NdCdIn2 (211) (P4/mmm) was studied in DFT (r2SCAN), where its work function equals 3.52 eV. Within r2SCAN+rVV10, the (100) surface of Sn3Te (P4/mmm) is found to have a work function of 3.90 eV.